{"formula": "Magnéli phase Ti6O11", "sg": "#2", "xc": "r2SCAN+U", "per-atom electron population of the occupied Ti(3d) states": 1.9, "occupied Ti 3d band center relative to the valence band maximum [eV]": -5.24, "per-atom electron population of the occupied O(2p) states": 4.9, "occupied O 2p band center relative to the valence band maximum [eV]": -5.13}
{"formula": "MnTe2S6", "sg": "#12", "case": "nanosheet, N = 2 layers", "xc": "rVV10", "maximum local spin moment [μ_B]": 2.742}
{"formula": "C14H26N2O12Zn", "sg": "#2", "xc": "r2SCAN+rVV10", "average net Bader charge per N atom [e]": -1.34, "average net Bader charge per H atom [e]": 0.43, "average net Bader charge per Zn atom [e]": 1.39, "average net Bader charge per C atom [e]": 0.39, "average net Bader charge per O atom [e]": -1.27}
{"formula": "Zr5Al2C2N", "sg": "#166", "xc": "r2SCAN", "V/N [A^3/atom]": 16.2}
{"formula": "LiTlBr4", "sg": "#82", "xc": "r2SCAN+rVV10", "in-plane (ab) hole effective mass [mₑ]": 2.1, "hole eff. mass (c direction) [mₑ]": 2.1}
{"formula": "hexagonal WC", "sg": "#187", "case": "dilute P impurity", "xc": "r2SCAN", "remark": "it replaces C", "ΔH_sol at saturation [eV]": 1.49, "volume difference relative to the pure host [Å³ per solute atom]": 8.3}
{"formula": "CaPb", "sg": "#123", "xc": "r2SCAN", "plasma energy [eV]": 6.28, "root mean square (RMS) electron velocity on the Fermi surface [×10⁵ m/s]": 11.6, "ρλ [×10⁻¹⁶ Ω m²]": 15.4, "smallest intraband plasma frequency [eV]": 3.29, "ħω_p (max) [eV]": 7.33, "resistivity–mean free path product along the best axis [×10⁻¹⁶ Ω m²]": 11.7}
{"formula": "Mo2Co3Al", "sg": "#65", "xc": "vdW-DF-cx", "electronic DOS in a window of about ±0.2 eV centered on the Fermi energy [states/eV per atom]": 0.802}